Simulation summary

Crystal  Space group  Functional  Result
ScCuAg  #123  r2SCAN  energy above the ground-state hull 29 meV per atom; cohesive energy 3.84 eV/atom; total DOS at the Fermi energy 0.35 per eV per atom; γ_band 2.49 mJ/(mol K²); mass density 7.16 g cm⁻³
Sc4GaS2  Cmcm  r2SCAN  energy above the ground-state hull 3 meV per atom; cohesive energy 5.00 eV/atom; total DOS at the Fermi energy 0.63 per eV per atom; γ_band 10.43 mJ/(mol K²); mass density 3.80 g cm⁻³
BaTeSe₂  #6  r2SCAN+rVV10  energy above the ground-state hull 19 meV per atom; cohesive energy 3.76 eV/atom; total DOS at the Fermi energy 0.06 per eV per atom; γ_band 0.56 mJ/(mol K²); mass density 5.60 g cm⁻³; formation energy per atom including spin-orbit coupling -1.225 eV/atom
Ni₅SiBi  #123  r2SCAN  energy above the ground-state hull 178 meV per atom; cohesive energy 4.39 eV/atom; total DOS at the Fermi energy 0.49 per eV per atom; γ_band 8.12 mJ/(mol K²); mass density 9.74 g cm⁻³; formation energy per atom including spin-orbit coupling -0.044 eV/atom
Ag₂Ga₆Al  #187  r2SCAN  energy above the ground-state hull 130 meV per atom; cohesive energy 2.82 eV/atom; total DOS at the Fermi energy 0.36 per eV per atom; γ_band 7.56 mJ/(mol K²); mass density 7.01 g cm⁻³
Hf₃Ni₄Si₄  #71  r2SCAN  energy above the ground-state hull 0.0 meV per atom; cohesive energy 6.00 eV/atom; total DOS at the Fermi energy 0.22 per eV per atom; γ_band 5.6 mJ/(mol K²); mass density 9.63 g cm⁻³; formation energy per atom including spin-orbit coupling -0.872 eV/atom
vanadium antimonide (VSb)  #51  r2SCAN+rVV10  energy above the ground-state hull 192 meV per atom; cohesive energy 3.95 eV/atom; total DOS at the Fermi energy 0.65 per eV per atom; γ_band 3.04 mJ/(mol K²); mass density 7.13 g cm⁻³; formation energy per atom including spin-orbit coupling -0.083 eV/atom
ScVSi  #62  r2SCAN  energy above the ground-state hull 22 meV per atom; cohesive energy 5.12 eV/atom; total DOS at the Fermi energy 0.05 per eV per atom; γ_band 0.39 mJ/(mol K²); mass density 4.05 g cm⁻³
NiPt₉Al₂  #123  r2SCAN  energy above the ground-state hull 33 meV per atom; cohesive energy 5.74 eV/atom; total DOS at the Fermi energy 0.90 per eV per atom; γ_band 25.4 mJ/(mol K²); mass density 17.71 g cm⁻³; formation energy per atom including spin-orbit coupling -0.471 eV/atom
La₈GeBi₃Te₄  #166  r2SCAN+rVV10  energy above the ground-state hull 12 meV per atom; cohesive energy 5.05 eV/atom; total DOS at the Fermi energy 0.44 per eV per atom; γ_band 16.5 mJ/(mol K²); mass density 6.99 g cm⁻³; formation energy per atom including spin-orbit coupling -1.568 eV/atom
Mg₆MnGa₂  #8  r2SCAN  energy above the ground-state hull 85 meV per atom; cohesive energy 2.17 eV/atom; total DOS at the Fermi energy 0.49 per eV per atom; γ_band 10.44 mJ/(mol K²); mass density 3.20 g cm⁻³
AuIr₂S₄  #227  r2SCAN  energy above the ground-state hull 87 meV per atom; cohesive energy 4.60 eV/atom; total DOS at the Fermi energy 0.70 per eV per atom; γ_band 11.62 mJ/(mol K²); mass density 9.23 g cm⁻³; formation energy per atom including spin-orbit coupling -0.398 eV/atom
SrCaAu2Ge2  P-3m1  r2SCAN  energy above the ground-state hull 41 meV per atom; cohesive energy 3.81 eV/atom; total DOS at the Fermi energy 0.33 per eV per atom; γ_band 4.74 mJ/(mol K²); mass density 7.77 g cm⁻³; formation energy per atom including spin-orbit coupling -0.749 eV/atom
Pt3Ge  I4/mcm  r2SCAN  energy above the ground-state hull 13 meV per atom; cohesive energy 5.54 eV/atom; total DOS at the Fermi energy 0.17 per eV per atom; γ_band 1.60 mJ/(mol K²); mass density 17.88 g cm⁻³; formation energy per atom including spin-orbit coupling -0.274 eV/atom
Pd2PtAu6  C2/m  r2SCAN  energy above the ground-state hull 61 meV per atom; cohesive energy 3.85 eV/atom; total DOS at the Fermi energy 0.32 per eV per atom; γ_band 6.84 mJ/(mol K²); mass density 17.45 g cm⁻³; formation energy per atom including spin-orbit coupling -0.028 eV/atom
Mn₂Fe₅SiB₂  #127  r2SCAN  energy above the ground-state hull 123 meV per atom; cohesive energy 4.84 eV/atom; total DOS at the Fermi energy 0.33 per eV per atom; γ_band 7.8 mJ/(mol K²); mass density 7.20 g cm⁻³